DFT results

Hf$_{2}$SnS$_{6}$ (space group No. 12) by SevenNet-l3i5+D3(BJ) (machine-learned potential) → cell volume V (Z = 2) 393.8 Å³, volume per atom 21.88 Å³
InGeTe$_{2}$ (space group No. 166) by HSE → volume of the unit cell (hexagonal axes) 336.9 Å³, number of atoms in the cell 12
Tl$_{2}$CuHgCl$_{5}$ (space group No. 36) by r2SCAN+rVV10 → unit cell volume (36 atoms) 926.6 Å³, volume per atom 25.74 Å³
PdCuAu$_{6}$ (space group No. 139) by EAM (force field) → conventional cell volume 257.2 Å³, number of formula units Z 2
Sc5Ge3C (space group P63/mcm) by r²SCAN → unit-cell volume 326.2 Å³, number of atoms in the cell 18
CsSnCl$_{3}$ (space group No. 160) by HSEsol → cell volume (hexagonal axes) 520.3 Å³, number of atoms in the cell 15
Zr$_{3}$Ti$_{3}$In$_{2}$C$_{2}$ (space group No. 115) by GGA-PBE → unit cell volume 173.4 Å³, number of atoms in the cell 10
TaAl (space group No. 123) by GGA-PBEsol → conventional cell volume (Z = 1) 32.83 Å³
BiAsS$_{3}$ (space group No. 33) by r²SCAN → unit cell volume 525.2 Å³, number of formula units Z 4
vacancy-ordered double perovskite Rb2TeBr6 (space group Fm-3m) by vdW-DF2 → volume of the unit cell 1356 Å³, number of atoms in the cell 36, volume per atom 37.68 Å³
Cu$_{2}$BeSiO$_{4}$ (space group No. 7) by r²SCAN → unit cell volume 154.4 Å³, number of atoms in the cell 16
AuYSe2 (space group P3m1) by PET-OMat-S (machine-learned potential) → cell volume 112.1 Å³, number of atoms in the cell 4
CaRhTeO6 (space group P-31c) by r²SCAN → conventional cell volume 233.3 Å³, number of atoms in the cell 18
AgAlS$_{2}$ (space group No. 33) by HSE12s → cell volume 343.8 Å³, number of atoms in the cell 16, volume per atom 21.49 Å³
Li$_{2}$InGaTe$_{4}$ (space group No. 82) by HSEsol → unit cell volume 489.0 Å³, number of formula units Z 2
Hf$_{2}$S$_{2}$TeSe (space group No. 26) by rev-vdW-DF2 → conventional cell volume (12 atoms) 304.1 Å³